DFT results

Compound  Symmetry  Theory  Result
K2H2SSe  No. 6  DFT (PBEsol)  conventional cell volume 141.7 Å³; number of formula units Z 1
Ta2W3  No. 69  DFT (PBEsol)  conventional cell volume 326.6 Å³; number of atoms in the cell 20; volume per atom 16.33 Å³
Tl2Cu(CO3)2  No. 14  DFT (r2SCAN)  conventional cell volume (44 atoms) 634.0 Å³
LiTlS  P3m1  PET-OMat-S (machine-learned potential)  conventional cell volume (Z = 1) 76.59 Å³